## Fddd TiSi2(010)/P-3m1 Ba5Ta4O15(0001) junction
r2SCAN+rVV10 results
d_min (film–substrate): 1.75 Å
interfacial dipole energy: 2.97 eV

## KV(HPO3)2 [Cmc21, No. 36]
r2SCAN+U results
hole effective density of states (Nv) at room temperature: 1.5e+20 cm^-3
valence-band separation E_v1 − E_v2 within the VBM spin channel: 0.00 eV
ΔE to VB top of opposite spin: 1.64 eV

## YNi2Tl [Pmma, No. 51]
DFT-r2SCAN results
interband ε_2 at 0.5 eV: 80
interband ε_2 at 0.75 eV: 49
interband ε_2 at 1 eV: 42
interband ε_2 at 1.25 eV: 31
interband ε_2 at 1.5 eV: 23
interband ε_2 at 2 eV: 17

## Y2Ga2Se [R-3m, No. 166]
DFT-r2SCAN results
shear modulus G: 56.6 GPa
elastic modulus: 136 GPa
transverse contraction ratio: 0.21
D_calc: 5.89 g/cc
hydrostatic bulk modulus: 75.5 GPa
universal elastic anisotropy (A_U): 0.55

## Y4GaSbS9 [Aea2]
DFT-r2SCAN results
hole effective mass along the a axis: 1.9 m₀
hole mass along the b-axis: 2.5 m₀
m_h* along c: 6.9 m₀

## HfPd6Ge [Cmmm, No. 65]
DFT-r2SCAN results
density of states at the Fermi level with spin-orbit coupling: 0.23 per eV per atom

## K2SrI2Br2 [C2/m, No. 12]
DFT-HSE06 results
calculated smallest direct band-gap energy E_g,dir: 4.81 eV
calculated band gap including spin-orbit coupling: 4.49 eV
calculated lowest direct bandgap including spin-orbit interaction: 4.52 eV

## CuGaSnSe4 [I-4], holes
r2SCAN + SOC results
remark: The undoped crystal's own electrons and holes change the coefficient by 10 μV/K or more up to 10¹⁹ per cm³ at 900 K, and the second set's often at heavier doping and lower temperature too. Those values hang on the gap, and on giving electrons and holes the same relaxation time. r2SCAN usually makes a gap too narrow. HSE06 gives these bands a gap of 1.31 eV
Seebeck coefficient at 900 K and a carrier concentration of 1e+18 cm⁻³: 52 uV/K
Seebeck coefficient at 900 K and a carrier concentration of 1e+19 cm⁻³: 530 uV/K
Seebeck coefficient at 900 K and a carrier concentration of 1e+20 cm⁻³: 359 uV/K
Seebeck coefficient at 900 K and a carrier concentration of 1e+21 cm⁻³: 179 uV/K

## Mn2Fe3Co2Ni3 [Pm, No. 6], neutral missing Co atom (next to 2 Co, 4 Fe, 4 Mn and 2 Ni), 30 atoms per supercell, pure elements as reference
PET-OMat-S (machine-learned potential) results
E_f: 1.71 eV

## perovskite strontium hafnium sulfide
DFT-r2SCAN results
elastic modulus c11: 145 GPa
elastic modulus c12: 42.7 GPa
elastic modulus c13: 64.4 GPa
elastic modulus c22: 158 GPa
elastic modulus c23: 43.0 GPa
elastic modulus c33: 110 GPa

## C13H13N3O3 [P-1]
r2SCAN+rVV10 results
electron effective mass along an axis tilted 21 degrees from [11−1]: 3.2 m₀
electron effective mass along an axis tilted 12 degrees from [1−11]: 38 m₀

## K4P2O6·4H2O [Cc, No. 9]
DFT-r2SCAN results
electron effective mass at 19° from the normal to the ab plane: 0.63 m₀
electron mass 19° off the a-axis: 0.68 m₀
b-axis electron effective mass: 0.97 m₀

## P-3m1 CaMg2N2(10-11) covered by Pnma Cs2S(001)
r2SCAN+rVV10 with HSE06 band edges results
valence band discontinuity ΔE_v (positive if higher in Cs2S): -0.88 eV
conduction band discontinuity ΔE_c (positive if higher in Cs2S): -0.97 eV

## Ra2Ni(OH)6 [P21/c, No. 14]
r2SCAN+U results
average volume per atom: 10.9 Å³/atom

## In4GaAs5 [Imm2]
r2SCAN+rVV10 results
average volume per atom: 26.9 Å³/atom

## chalcopyrite lithium indium telluride
r2SCAN and r2SCAN+rVV10 results
static dielectric constant: 9.0
measured: static permittivity 7.9 (tetragonal)